Calculated properties

Task: estimate the DFT (r2SCAN) result for hexagonal Mo$_3$N$_6$W [P6$_3$22].
Answer: cell volume 219.2 Å³ and number of formula units Z 2

Q: What does rev-vdW-DF2 give for orthorhombic CsLu$_7$Se$_{11}$ [Cmce]?
A: The cell volume (152 atoms) is 4276 Å³.

Task: estimate the DFT (r2SCAN) result for La2YCuO5 [P21/m].
Answer: unit cell volume 292.9 Å³ and number of atoms in the cell 18

Q: What does DFT (LDA) give for Au [Fm-3m]?
A: The volume of the unit cell is 66.13 Å³ and the number of atoms in the cell is 4.

Task: estimate the SevenNet-l3i5 (machine-learned potential) result for hexagonal CoN$_4$Sc$_2$Si [P$\bar{6}$m2].
Answer: unit cell volume (8 atoms) 90.35 Å³

Task: estimate the r²SCAN+U result for tetragonal Fe$_4$Li$_5$O$_9$ [I$\bar{4}$m2].
Answer: unit cell volume (Z = 2) 400.0 Å³

Task: estimate the EAM (force field) result for orthorhombic Mo$_2$W [Fmmm].
Answer: cell volume V 189.1 Å³ and number of atoms in the cell 12

Task: estimate the DFT (r2SCAN) result for tetragonal Ga$_2$PPd$_8$ [P4/mmm].
Answer: cell volume (Z = 1) 161.9 Å³